Within HSE06+SOC, electrons in the conduction band of SnSi2O6 (C2/c) is found to have a thermoelectric power at 900 K and a carrier density of 1e+18 cm⁻³ of -545 uV/K, a thermoelectric power at 900 K and a carrier density of 1e+19 cm⁻³ of -349 uV/K and a thermoelectric power at 900 K and a carrier density of 1e+20 cm⁻³ of -165 uV/K.

Holes in HfZrO4 (I41md) was studied in HSE06+SOC, where its thermoelectric power at 900 K and a carrier density of 1e+18 cm⁻³ equals 722 uV/K, its thermoelectric power at 900 K and a carrier density of 1e+19 cm⁻³ equals 524 uV/K, its thermoelectric power at 900 K and a carrier density of 1e+20 cm⁻³ equals 328 uV/K and its thermoelectric power at 900 K and a carrier density of 1e+21 cm⁻³ equals 152 uV/K.

Within HSE06+SOC, holes in gamma-Li2BeSiO4 is found to have a thermoelectric power at 900 K and a carrier density of 1e+18 cm⁻³ of 825 uV/K, a thermoelectric power at 900 K and a carrier density of 1e+19 cm⁻³ of 627 uV/K, a thermoelectric power at 900 K and a carrier density of 1e+20 cm⁻³ of 430 uV/K and a thermoelectric power at 900 K and a carrier density of 1e+21 cm⁻³ of 241 uV/K.

Holes in Zn3SeS2 (Cc) was studied in r2SCAN+SOC, where its thermoelectric power at 900 K and a carrier density of 1e+18 cm⁻³ equals 719 uV/K, its thermoelectric power at 900 K and a carrier density of 1e+19 cm⁻³ equals 522 uV/K, its thermoelectric power at 900 K and a carrier density of 1e+20 cm⁻³ equals 327 uV/K and its thermoelectric power at 900 K and a carrier density of 1e+21 cm⁻³ equals 153 uV/K.